DFT results

Q: What does r²SCAN with HSE06 band edges give for Ru3Al on a-SiO2 (remark: a learned potential made the glass; doubtful)?
A: The hole barrier is 4.943 eV.